Calculated properties

When Hg4SeS3 [Cmmm, no. 65] is calculated with r2SCAN meta-GGA, the cell volume is 348.8 Å³ and the number of formula units Z is 2.
When TbCuGe [P6_3mc, no. 186] is calculated with GGA-PBEsol, the cell volume is 110.2 Å³, the number of atoms in the cell is 6 and the volume per atom is 18.37 Å³.
When ordered W0.75Mo0.25Ge0.25Si1.75 [Imm2, no. 44] is calculated with SevenNet-0 (machine-learned potential), the cell volume is 333.7 Å³ and the number of atoms in the cell is 24.
We ran GGA-PBE on MgSn2F6 [C2/c, no. 15] and found that its cell volume is 775.4 Å³ and its number of formula units Z is 4.
When Au2AgAl [R-3m, no. 166] is calculated with r²SCAN+D3(BJ), the cell volume (hexagonal axes) is 201.1 Å³ and the number of formula units Z is 3.
We ran r2SCAN meta-GGA on Sc2Ir3Zn [P-3m1, no. 164] and found that its cell volume is 92.87 Å³ and its number of formula units Z is 1.
We ran MACE-MPA-0 (machine-learned potential) on Al2Sn2Se3S [Fmm2, no. 42] and found that its cell volume is 828.2 Å³ and its number of formula units Z is 4.
When Cu2HgGeS3Te [Cm] is calculated with r²SCAN+D3(BJ), the cell volume is 344.4 Å³, the number of formula units Z is 2 and the volume per atom is 21.53 Å³.
We ran r2SCAN meta-GGA on BaAgSn [C2, no. 5] and found that its cell volume (Z = 4) is 361.9 Å³.
We ran r2SCAN meta-GGA on CsKCd2Sb2 [P-3m1, no. 164] and found that its cell volume is 225.8 Å³ and its number of formula units Z is 1.
When Ni3AgCu2Bi2 [Pmm2] is calculated with PET-OMat-S (machine-learned potential), the cell volume (Z = 1) is 129.2 Å³.
When Li4PdPt [P6/mmm, no. 191] is calculated with optB86b-vdW, the cell volume is 81.48 Å³ and the number of atoms in the cell is 6.